Simulation summary

When YMgZn3 (Cmcm) is calculated with DFT (r2SCAN), the G is 31.3 GPa, the elastic modulus (E) is 81.0 GPa, the lateral contraction ratio ν is 0.29, the crystal density is 5.32 g cm⁻³ and the hydrostatic bulk modulus is 63.1 GPa.

We ran r2SCAN with spin–orbit coupling on Ni3Pt3Sc2 (Pmmm) and found that its μ₀M_spin is 0.13 T.

We ran DFT (r2SCAN) on Na4Be4As3P (Imm2) and found that its static εr is 10.8.

We ran MACE-MPA-0 (machine-learned potential) on CoFe3Zr2 (P63/mmc) and found that its Voigt–Reuss–Hill shear modulus is 49.61 GPa, its Young's modulus E in the Hill approximation is 133.8 GPa, its elastic constant C11 is 225.7 GPa, its elastic constant C12 is 117.9 GPa, its elastic constant C13 is 103.4 GPa and its elastic constant C33 is 224.2 GPa.

When Li replacing Zn (Li_Zn) in AlGaSe6Zn3 (R3) is calculated with r2SCAN with HSE06 band edges (remark: further charges may be stable), the spectral width of the emission at room temperature (e⁻ capture, initial q = 0) is 0.37 eV.

We ran r2SCAN+rVV10 on melt-quenched amorphous 60TiO2-40ZrO2 (mol%) (remark: a learned potential made the glass) and found that its minimum thermal conductivity κ_min at room temperature from the Cahill model is 1.2 W m⁻¹ K⁻¹, its Cahill-Pohl minimum thermal conductivity at high temperature is 1.4 W m⁻¹ K⁻¹, its longitudinal elastic wave speed is 6.39 km s⁻¹ and its transverse sound speed cT is 3.29 km s⁻¹.

We ran PET-OMat-S (machine-learned potential) on ordered Hg0.25Cd0.75S0.75Te0.25 (R3m) and found that its enthalpy of formation is -0.47 eV atom⁻¹.

We ran PET-OMat-S (machine-learned potential) on kesterite Ag2S4SiZn and found that its bulk modulus K is 61 GPa.

When an I4/mmm Pt2Si(112)/P63/mmc WS2(0001) stack is calculated with r2SCAN+rVV10 (remark: this method failed a lab check: work of separation), the ideal work of separation (W_sep) is 0.562 J/m^2.

When Ti3N2 (P-3m1) is calculated with DFT (r2SCAN), the absorptive part of the interband relative permittivity at 0.5 eV is 75, the absorptive part of the interband relative permittivity at 0.75 eV is 45, the absorptive part of the interband relative permittivity at 1 eV is 32, the absorptive part of the interband relative permittivity at 1.25 eV is 31, the absorptive part of the interband relative permittivity at 1.5 eV is 30 and the absorptive part of the interband relative permittivity at 2 eV is 24.

We ran DFT (r2SCAN) on GeLa2N4Sr (Cmcm) and found that its bulk modulus K is 108 GPa.

We ran r2SCAN+rVV10 on ordered Sn3AsTe0.5Se1.5 (C2/m) and found that its DOS(EF) is 0.40 per eV per atom.

When IrO6RhYb2 (C2/m) is calculated with DFT (r2SCAN), the mean atomic volume is 11.1 Å³ per atom.

We ran DFT (r2SCAN) on a-Mn75B25 (remark: a learned potential made the glass) and found that its harmonic specific heat at 100 K is 0.247 J/g·K, its harmonic specific heat at 150 K is 0.353 J/g·K, its harmonic specific heat at 200 K is 0.417 J/g·K, its harmonic specific heat at 250 K is 0.458 J/g·K, its harmonic specific heat at room temperature is 0.485 J/g·K and its harmonic specific heat at 400 K is 0.517 J/g·K.

When Ac2CeO6Rb2 (C2/m) is calculated with DFT (r2SCAN), the number of electrons in occupied 4p states per Rb atom is 5.9, the mean energy of the filled rubidium 4p states measured from the valence band edge is -10.04 eV, the number of electrons in occupied 5d states per Ce atom is 1.5, the mean energy of the filled cerium 5d states measured from the valence band edge is -1.77 eV, the number of electrons in occupied 4f states per Ce atom is 0.9 and the mean energy of the filled cerium 4f states measured from the valence band edge is -0.61 eV.

When Li3CoC4 (Immm) is calculated with hybrid DFT (HSE06), the enthalpy of formation is 0.17 eV atom⁻¹.

We ran hybrid DFT (HSE06) on interstitial Pr in PrBO3 (Pnma) (remark: 4f levels left out) and found that its (-2/-3) charge transition level above the VBM is 5.90 eV and its (-2/-3) charge transition level below the CBM is 0.44 eV.

When a (11-20) thin film of AuGeLa (about 9 Å thick (on the ordered crystal's own axes)) is calculated with DFT (PBEsol), the average DOS within approximately ±0.2 eV of the Fermi level is 0.676 states/eV per atom.

We ran r2SCAN+rVV10 on Sn6As2Te3S (C2/m) and found that its free-carrier plasma energy without interband screening is 4.16 eV, its minimum unscreened ħω_p over polarizations is 3.71 eV, its energy of the lowest plasmon mode is 15.46 eV, its −ε′/ε″ (633 nm) is 0.33, its fraction of incident sunlight absorbed by an opaque specimen is 33 % and its fraction of daylight transmitted by a 10-nm-thick film is 10 %.

When Pd3Ni3Ge2Si (P-62m) is calculated with DFT (PBEsol), the enthalpy of formation is -0.57 eV atom⁻¹.

We ran EV93 on BaCdF8H4 (F222) and found that its calculated energy gap is 6.20 eV.

When Ca3Pd8Y (R3m) is calculated with DFT (r2SCAN), the hyperbolic window width is 0.00 eV and the mean interband ε″ (800–2500 nm) is 37.

When an I-4 ZnIn2Te4(100)/C2/m Al2O3(100) stack is calculated with r2SCAN+rVV10, the ideal work of separation (W_sep) is 0.15 J/m^2, the closest atomic contact across the interface is 3.13 Å and the interfacial dipole is -0.06 eV.

We ran r2SCAN+rVV10 on melt-quenched amorphous 84.4TiO2-15.6Al2O3 (mol%) (remark: a learned potential made the glass) and found that its average Al Born effective charge Z* is 3.28 e, its average O Born effective charge Z* is -2.45 e and its average Ti Born effective charge Z* is 5.04 e.